| formula | space group | theory | result |
|---|---|---|---|
| spinel CdCr2S4 | Fd-3m | DFT (r2SCAN) | unit cell volume 1088 Å³; number of atoms in the cell 56 |
| L12 TiZn3 | Pm-3m | PET-OMAD-S (machine-learned potential) | unit cell volume 57.24 Å³; number of atoms in the cell 4; volume per atom 14.31 Å³ |
| CaTiO₃ | #62 | MACE-MPA-0 (machine-learned potential) | unit cell volume (Z = 4) 229.1 Å³ |
| CrAu₂Ni | #119 | MACE-MPA-0 (machine-learned potential) | unit cell volume 123.7 Å³; number of formula units Z 2; volume per atom 15.47 Å³ |
| Ir₂HgGa | #131 | MS-B86bl | unit cell volume (16 atoms) 246.4 Å³ |
| MgHf₂C | #194 | DFT (r2SCAN) | unit cell volume 145.7 Å³; number of formula units Z 2 |
| MoTi₈ | #139 | hybrid DFT (HSE06) | unit cell volume 306.9 Å³; number of formula units Z 2 |
| MgCd₃Hf₄Pt₆ | #6 | DFT (r2SCAN) | unit cell volume (14 atoms) 265.6 Å³ |
| MgCd₂TeO₆ | #146 | HSEsol | unit cell volume (hexagonal axes, 30 atoms) 340.8 Å³; volume per atom 11.36 Å³ |
| Al₃P₂Sb | #44 | DFT (r2SCAN) | unit cell volume 277.5 Å³; number of atoms in the cell 12 |
| alpha-V₂O₅ | #59 | vdW-DF3-opt2 | unit cell volume 176.4 Å³; number of formula units Z 2 |
| InGaNAs | #156 | PET-OMat-S (machine-learned potential) | unit cell volume (Z = 1) 78.06 Å³ |
| CO2 | P42/mnm | optB88-vdW | unit cell volume 82.27 Å³; number of atoms in the cell 6; volume per atom 13.71 Å³ |
| SbSiTe₃ | #148 | rev-vdW-DF2 | unit cell volume (hexagonal axes, Z = 6) 966.0 Å³; volume per atom 32.20 Å³ |
| ZrWO4 | P2/c | r2SCAN+rVV10 | unit cell volume 143.3 Å³; number of atoms in the cell 12 |
| Sc₂SiTe | #166 | PET-MAD-S 1.6 (machine-learned potential) | unit cell volume (hexagonal axes) 277.7 Å³; number of formula units Z 3 |